Simulation summary

Ba2PdGe3 [Fmmm] by r²SCAN => reflectance trough wavelength 660 nm, reflectance at the dip minimum 35 %